When ScAl3N4(010) (Cm) [wurtzite (11-20)] deposited on CaGeN2(100) (I-42d) is calculated with r2SCAN+rVV10, the work per unit area to separate the interface into two free surfaces is 1.93 J/m², the shortest nearest-neighbour distance across the interface is 1.86 Å and the dipole-induced potential shift at the interface is -0.91 eV.
When GeSe(001) (Pnma) deposited on AlP(110) (F-43m) is calculated with r2SCAN+rVV10, the work per unit area to separate the interface into two free surfaces is 0.72 J/m², the shortest nearest-neighbour distance across the interface is 2.42 Å and the dipole-induced potential shift at the interface is -0.64 eV.
We ran r2SCAN+rVV10 on SrTe(100) (Fm-3m) deposited on CuInS2(110) (I-42d) and found that its work per unit area to separate the interface into two free surfaces is 0.478 J/m², its shortest nearest-neighbour distance across the interface is 2.77 Å and its dipole-induced potential shift at the interface is -1.44 eV.
We ran r2SCAN+rVV10 on the V(110)/MnP-type NiSi(011) interface (remark: this method failed its lab check) and found that its reversible work per unit area to separate the interface into two free surfaces is 4.16 J/m², its effective work of adhesion min(W_sep, 2γ_metal) is 4.16 J/m² and its contact angle (CA) is 65 degrees.
When V3Ge(110) (Pm-3n) deposited on Zn(10-10) (P63/mmc), fit 3 is calculated with r2SCAN+rVV10, the work per unit area to separate the interface into two free surfaces is 3.94 J/m², the shortest nearest-neighbour distance across the interface is 2.51 Å and the contact potential V_c is -0.484 eV.
We ran r2SCAN+rVV10 on K2HgO2(101) (I4/mmm) deposited on CaMg2Bi2(10-11) (P-3m1) and found that its work per unit area to separate the interface into two free surfaces is 0.83 J/m² and its shortest nearest-neighbour distance across the interface is 1.97 Å.
When NbN(10-10) (P-6m2) deposited on Pt2Si(101) (I4/mmm) is calculated with r2SCAN+rVV10, the work per unit area to separate the interface into two free surfaces is 1.51 J/m², the shortest nearest-neighbour distance across the interface is 2.17 Å and the contact potential V_c is 0.516 eV.
When RuO2(110) (P42/mnm) deposited on SnO(001) (P4/nmm) is calculated with r2SCAN+rVV10 (remark: this method failed a lab check: work of separation), the work per unit area to separate the interface into two free surfaces is 1.28 J/m².
We ran r2SCAN+rVV10 on the Cu3Au(111)/ζ-Fe2N-type V2C(110) interface and found that its reversible work per unit area to separate the interface into two free surfaces is 3.27 J/m², its effective work of adhesion min(W_sep, 2γ_metal) is 3.26 J/m², its contact angle (CA) is 0 degrees and its interfacial separation is 1.72 Å.
When BiOF(001) (P4/nmm) deposited on SnTe(110) (Fm-3m) is calculated with r2SCAN+rVV10, the work per unit area to separate the interface into two free surfaces is 0.33 J/m², the shortest nearest-neighbour distance across the interface is 2.76 Å and the dipole-induced potential shift at the interface is -0.16 eV.
We ran r2SCAN+rVV10 on K(110) (Im-3m) deposited on Ag(111) (Fm-3m), fit 2 and found that its work per unit area to separate the interface into two free surfaces is 0.969 J/m², its shortest nearest-neighbour distance across the interface is 3.10 Å and its contact potential V_c is -2.11 eV.
When P6/mmm YB2(10-11) on P63/mmc Zr(0001) is calculated with r2SCAN+rVV10, the work per unit area to separate the interface into two free surfaces is 3.12 J/m², the shortest nearest-neighbour distance across the interface is 2.45 Å and the contact potential V_c is -1.04 eV.